| Compound | Symmetry | Functional | Result |
|---|---|---|---|
| Be4Sn4P4BiSb3 | P1 | GGA-PBEsol | density of states within about 0.4 eV of the Fermi energy 0.060 states/eV per atom; ΔH_mix relative to BeSnPBi (Cc) and BeSnPSb (Cc) 1.077 meV per atom |
| monoclinic NbZr5N5 | C2/m | PET-OMAD-S (machine-learned potential) | E_form -1.7 eV per atom |